Simulation summary

PtGaCrO6 in P42nm / DFT (r2SCAN) / energy above the hull (EAH) 37 meV atom⁻¹ / cohesive energy (E_coh) 4.72 eV/atom / electronic density of states at the Fermi level N(EF) 0.08 per eV per atom / Sommerfeld parameter γ from the bare DOS at EF 1.62 mJ/(mol K²) / D_calc 7.60 g/cm³ / formation energy with SOC -1.506 eV/atom